Simulation summary

Within r2SCAN, Cu₁₆Ca₆N in Im3̄m is found to have an E_above_hull of 7 meV per atom, an atomization energy per atom of 3.67 eV/atom, a D(EF) of 0.27 per eV per atom, a bare Sommerfeld coefficient of 14.5 mJ/(mol K²) and a mass per unit volume of 5.91 g/cm³. Experiment gives Mg (P63/mmc) a cohesive energy of 1.53 eV per atom (hcp, 0 K), a Sommerfeld coefficient of 1.3 mJ/(mol K²) (hex) and a density of 1.74 g/cm³ (cast). Within r2SCAN, hcp magnesium (Mg) is found to have an E_above_hull of 0.0 meV per atom, an atomization energy per atom of 1.71 eV/atom, a D(EF) of 0.37 per eV per atom, a bare Sommerfeld coefficient of 0.86 mJ/(mol K²) and a mass per unit volume of 1.79 g/cm³. Within r2SCAN, Zr3TaCr8 in R3m is found to have an E_above_hull of 147 meV per atom, an atomization energy per atom of 4.26 eV/atom, a D(EF) of 0.49 per eV per atom, a bare Sommerfeld coefficient of 13.9 mJ/(mol K²), a mass per unit volume of 8.18 g/cm³ and an E_form (SOC) of 0.144 eV/atom. Within r2SCAN, Sc3Ni6Zn2 in Im-3m is found to have an E_above_hull of 0.0 meV per atom, an atomization energy per atom of 4.37 eV/atom, a D(EF) of 0.47 per eV per atom, a bare Sommerfeld coefficient of 12.1 mJ/(mol K²) and a mass per unit volume of 6.59 g/cm³.